Calculated properties

formula	symmetry	system	functional	result	measured
LaNb2O6	C2/m	-	PBEsol+DMFT	Sommerfeld parameter γ 1.989 mJ/(mol K²)	-
zinc-blende GaSb	-	-	r²SCAN	coefficient of linear expansion at 300 K averaged over the three principal axes 6.846 ppm/°C; Grüneisen γ(300 K) 0.805; C_p at 300 K 47.76 J/(mol K); entropy at 298.15 K 75.56 J/(mol K)	linear thermal expansion coefficient = 6.7 10⁻⁶/K (300 K), Grüneisen parameter = 0.75 (high-temperature value, thermal expansion), heat capacity = 48.5 J/(mol K) (298.15 K), standard entropy = 76.1 J/(mol K) (298 K)
CaPtFeGe2	I-4m2	on the lattice of CaCuFeGe2	PBEsol+DMFT	Sommerfeld parameter γ 8.150 mJ/(mol K²)	-
RhCu	R-3m	on the lattice of PtCu	PBEsol+DMFT	Sommerfeld parameter γ 8.898 mJ/(mol K²)	-